| compound | space group | functional | result |
|---|---|---|---|
| Sr3Ca4Sn3N2 | Cmmm | r2SCAN meta-GGA | elastic constant C44 31.7 GPa; elastic constant C55 38.9 GPa; elastic constant C66 46.6 GPa |
| MoNi4Pt4 | I4/mmm | r2SCAN meta-GGA | elastic constant C11 359 GPa; elastic constant C12 137 GPa; elastic constant C13 195 GPa; elastic constant C33 352 GPa; elastic constant C44 118 GPa; elastic constant C66 61.8 GPa |
| C7H8Br2 | P-1 | r2SCAN+rVV10 | elastic constant C11 13.3 GPa; elastic constant C12 8.3 GPa; elastic constant C13 8.0 GPa; elastic constant C22 14.3 GPa; elastic constant C23 8.2 GPa; elastic constant C33 15.4 GPa |
| FePd12In3 | P4/mmm | r2SCAN meta-GGA | elastic constant C11 198 GPa; elastic constant C12 148 GPa; elastic constant C13 151 GPa; elastic constant C33 192 GPa; elastic constant C44 71.2 GPa; elastic constant C66 71.6 GPa |